First-principles data

## Mg2PtGa3 (P63/mmc)
r²SCAN results
unscreened Drude plasma energy: 5.40 eV
energy of the lowest plasmon mode: 15.29 eV
plasmonic quality factor −ε1/ε2 at 633 nm: 0.06
solar absorptance of an opaque sample: 36 %
luminous transmittance T_lum for a 10 nm thin film: 13 %
width of the hyperbolic frequency range: 0.00 eV

## SrSnO3 (strontium stannate) (Cmcm), substitutional bismuth on the tin site (Bi_Sn), 1/6 substitution
GGA-PBEsol results
substitution energy: 2.58 eV

## ordered ScIn0.5Al0.5 (Pmmm)
r²SCAN results
atomic volume: 20.8 Å³ per atom

## Li3Mg2NbO6 (Fddd)
r²SCAN shifted to the HSE06 gap results
direct absorption onset at α = 1 μm⁻¹: 5.55 eV
calculated optical absorption onset relative to Eg: 0.29 eV
direct absorption onset at α = 10 μm⁻¹: 5.77 eV
589 nm absorption coefficient due to k-conserving transitions: 0.00 per μm
ideal solar cell efficiency η (thickness L = 0.5 μm, direct absorption): 0.0 %

## Ba2Fe2O5 (dibarium ferrite) (C2/c)
r²SCAN+U results
elastic stiffness C46: -12.0 GPa

## Cu3C (R-3c)
PET-OMat-S (machine-learned potential) results
formation enthalpy: 0.58 eV per atom

## Ti8C2N (C2/m)
r²SCAN results
shear modulus: 90.0 GPa
E: 228 GPa
ν: 0.27
D_calc: 4.58 g cm⁻³
bulk modulus: 161 GPa
elastic anisotropy (universal index): 0.32

## YTiF6 (Fm-3m)
SCAN+rVV10 results
remark: doubtful: it includes the strain energy of another functional's geometry
formation enthalpy: -4.00 eV per atom